First-principles data

| Compound | Symmetry | Functional | Unit-cell volume (Z = 8) [Å³] | Volume per atom [Å³] |
|---|---|---|---|---|
| TlPN2 | Fd-3m | GAM | 427.8 | 13.37 |